CAM-B3LYP run on Li2TiCl6 (P-31m), on the lattice of Li2TiBr6 finished: theoretical smallest direct gap = 6.721 eV
r2SCAN meta-GGA run on monoclinic Sc₇YSr₄O₁₆ (Pm), external pressure of 4 GPa finished: theoretical smallest direct gap = 4.044 eV